{"compound": "Zr₅Y", "space_group": "Amm2, #38", "method": "r²SCAN", "energy above hull [meV/atom]": 59, "cohesive energy [eV/atom]": 5.37, "states at Fermi level [per eV per atom]": 0.64, "unenhanced Sommerfeld coefficient [mJ/(mol K²)]": 9.12, "density [g/cm³]": 6.11}
{"compound": "HgCu₂O₄", "space_group": "I4₁/a, #88", "method": "r2SCAN, harmonic, at constant volume", "harmonic heat capacity at 298 K by r2SCAN [J/(mol K)]": 135.1}
{"compound": "HfCa₂O₄", "space_group": "Pbam, #55", "method": "r²SCAN", "isochoric heat capacity (50 K) [J/(mol K)]": 16.8, "isochoric heat capacity (100 K) [J/(mol K)]": 53.9, "isochoric heat capacity (200 K) [J/(mol K)]": 112.0, "isochoric heat capacity (298 K) [J/(mol K)]": 139.3, "isochoric heat capacity (600 K) [J/(mol K)]": 164.5, "isochoric heat capacity (1000 K) [J/(mol K)]": 170.8}
{"compound": "Ga₃PdCa₂", "space_group": "P6₃/mmc, #194", "method": "r²SCAN", "energy above hull [meV/atom]": 24, "cohesive energy [eV/atom]": 3.47, "states at Fermi level [per eV per atom]": 0.39, "unenhanced Sommerfeld coefficient [mJ/(mol K²)]": 5.52, "density [g/cm³]": 5.63}
{"compound": "amorphous Al–Hf–O–N (36 at.% Al, 7.4 at.% Hf, 32.3 at.% O and 24.3 at.% N)", "method": "r2SCAN+rVV10", "remark": "a learned potential made the glass", "vibrational entropy at 300 K [k_B per atom]": 1.68, "zero-point energy [meV/atom]": 88.1}
{"compound": "Mg5Zn2Sn", "space_group": "I4/mcm", "method": "r²SCAN", "energy above hull [meV/atom]": 74, "cohesive energy [eV/atom]": 1.93, "states at Fermi level [per eV per atom]": 0.37, "unenhanced Sommerfeld coefficient [mJ/(mol K²)]": 7.04, "density [g/cm³]": 3.69, "formation energy with spin-orbit coupling [eV/atom]": -0.086}
{"compound": "V₄YCa₃O₁₂", "space_group": "Pm, #6", "method": "r²SCAN", "energy above hull [meV/atom]": 0.0, "cohesive energy [eV/atom]": 6.26, "states at Fermi level [per eV per atom]": 0.09, "unenhanced Sommerfeld coefficient [mJ/(mol K²)]": 4.2, "density [g/cm³]": 4.66}
{"compound": "Co₃W₂P", "space_group": "P6₃/mmc, #194", "method": "r²SCAN", "energy above hull [meV/atom]": 68, "cohesive energy [eV/atom]": 5.74, "states at Fermi level [per eV per atom]": 0.79, "unenhanced Sommerfeld coefficient [mJ/(mol K²)]": 11.16, "density [g/cm³]": 13.74, "formation energy with spin-orbit coupling [eV/atom]": -0.148}